## Al2InP2As [No. 119], at the lattice parameters of GaAl2P2As
PBEsol results
mean nearest-neighbour distance: 2.361 Å
avg. NN distance at the In site (4 neighbors): 2.469 Å

## gallium(III) antimonide-I, under uniaxial strain of +2.25% in the [111] direction, other dimensions fixed
PBEsol results
mean nearest-neighbour distance: 2.660 Å
min. Sb–1NN distance: 2.660 Å
maximum first-shell Sb–neighbour separation r_max: 2.683 Å

## ordered Cd0.5Hg0.5Se [No. 156], (11-20) face, 8.8-Å-thick slab
PBE results
mean nearest-neighbour distance: 2.635 Å
film thickness t from the outermost nuclear positions: 7.011 Å
minimum nearest-neighbour distance: 2.603 Å

## Mo2TiTa [No. 10], at the lattice parameters of TaWMo2
PBEsol results
mean nearest-neighbour distance: 2.726 Å
avg. NN distance at the Ti site (8 neighbors): 2.742 Å

## AlCo2Nb [No. 123], at the lattice parameters of NbRu2Al
PBEsol results
mean nearest-neighbour distance: 2.649 Å
avg. NN distance at the Co site (14 neighbors): 2.828 Å

## Sc6InN7 [C2/m], +4.5% shear strain between [010] and [100]
PBE results
mean nearest-neighbour distance: 2.213 Å
min. In–1NN distance: 2.268 Å
maximum first-shell In–neighbour separation r_max: 2.362 Å

## PdScSb [No. 216], at the lattice parameters of ScNiSb
LDA results
mean nearest-neighbour distance: 2.590 Å
avg. NN distance at the Pd site (8 neighbors): 2.590 Å

## In2Zn [No. 225], at the lattice parameters of AuIn2
PBEsol results
mean nearest-neighbour distance: 2.834 Å
avg. NN distance at the Zn site (8 neighbors): 2.834 Å

## CaRh2P2 [I4/mmm], on the lattice of BaRh2P2
PBEsol results
mean nearest-neighbour distance: 2.550 Å
avg. NN distance at the Ca site (20 neighbors): 3.581 Å

## NbFeBi [F-43m], on the lattice of NbFeSb
PBEsol results
mean nearest-neighbour distance: 2.549 Å
avg. NN distance at the Bi site (4 neighbors): 2.549 Å

## Ga2CdPdSr [No. 129], (110) face, 6.6-Å-thick slab
PBEsol results
mean nearest-neighbour distance: 2.689 Å
film thickness t from the outermost nuclear positions: 4.437 Å
minimum nearest-neighbour distance: 2.464 Å

## graphite (carbon) [No. 194], +2.4% biaxial strain parallel to (0001), zero out-of-plane strain
rev-vdW-DF2 results
mean nearest-neighbour distance: 1.457 Å
min. C–1NN distance: 1.457 Å
maximum first-shell C–neighbour separation r_max: 1.457 Å

## ordered In0.8Al0.2As [No. 160], (11-20) face, 6.5-Å-thick slab
PBE results
mean nearest-neighbour distance: 2.607 Å
film thickness t from the outermost nuclear positions: 4.914 Å
minimum nearest-neighbour distance: 2.447 Å

## ScP [Fm-3m], on the lattice of ScAs
PBEsol results
mean nearest-neighbour distance: 2.705 Å
avg. NN distance at the P site (6 neighbors): 2.705 Å

## EuGe2-type calcium disilicide, (11-20) face, 3.9-Å-thick slab
PBE results
mean nearest-neighbour distance: 2.643 Å
film thickness t from the outermost nuclear positions: 2.101 Å
minimum nearest-neighbour distance: 2.312 Å

## hcp elemental gadolinium, (0001) face, 5.8-Å-thick slab
PBE results
mean nearest-neighbour distance: 3.412 Å
film thickness t from the outermost nuclear positions: 2.686 Å
minimum nearest-neighbour distance: 3.412 Å

## MAX-phase AlTi2N, +1% biaxial strain parallel to (0001), zero out-of-plane strain
PBEsol results
mean nearest-neighbour distance: 2.262 Å
min. Ti–1NN distance: 2.073 Å
maximum first-shell Ti–neighbour separation r_max: 2.073 Å

## L12 Ni3Ge, under uniaxial strain of +2.4% in the [111] direction, other dimensions fixed
PBEsol results
mean nearest-neighbour distance: 2.493 Å
min. Ge–1NN distance: 2.493 Å
maximum first-shell Ge–neighbour separation r_max: 2.533 Å

## PtS [P42/mmc], -4.5% biaxial strain in the (001) plane, other dimensions held
r2SCAN results
mean nearest-neighbour distance: 2.263 Å
min. S–1NN distance: 2.263 Å
maximum first-shell S–neighbour separation r_max: 2.263 Å

## Ti [Fm-3m], +1.6% biaxial strain in the (111) plane, other dimensions held
PBEsol results
mean nearest-neighbour distance: 2.884 Å
min. Ti–1NN distance: 2.884 Å
maximum first-shell Ti–neighbour separation r_max: 2.915 Å

## yttrium(III) oxide [No. 167], (0001) face, 7.5-Å-thick slab
PBEsol results
mean nearest-neighbour distance: 2.145 Å
film thickness t from the outermost nuclear positions: 5.731 Å
minimum nearest-neighbour distance: 2.059 Å

## TaTiB2 [No. 123], at the lattice parameters of TiTaC2
PBEsol results
mean nearest-neighbour distance: 2.179 Å
avg. NN distance at the B site (6 neighbors): 2.187 Å

## dilithium selenide [No. 225], at the lattice parameters of Li2S
PBEsol results
mean nearest-neighbour distance: 2.449 Å
avg. NN distance at the Se site (8 neighbors): 2.449 Å

## Ni2YSi2 [No. 139], at the lattice parameters of YPd2Si2
PBEsol results
mean nearest-neighbour distance: 2.523 Å
avg. NN distance at the Ni site (4 neighbors): 2.359 Å